First-principles data

Sr2HfZrO6 in P4/mmm by MACE-MPA-0 (machine-learned potential) -> volume of the conventional unit cell (10 atoms) 144.9 Å³
niobium-germanium in Pm-3m by PET-MAD-S 1.6 (machine-learned potential) -> cell volume 68.80 Å³, number of formula units Z 1